DFT results

We ran r2SCAN+U on Mo6 O24 Zn7 (P-1, triclinic) and found that its total magnetization per formula unit is 0.00 μB.

We ran r2SCAN+rVV10 on Be1 Se2 Zn1 (I-42d, tetragonal) and found that its total magnetization per formula unit is 0.00 μB.

When Hf3 Se8 V1 (R-3m, rhombohedral) is calculated with r2SCAN+D3(BJ) (remark: doubtful), the total magnetization per formula unit is 1.16 μB.

When MoReCl7 (P21/c) is calculated with r2SCAN+U+rVV10, the total magnetization per formula unit is 0.00 μB.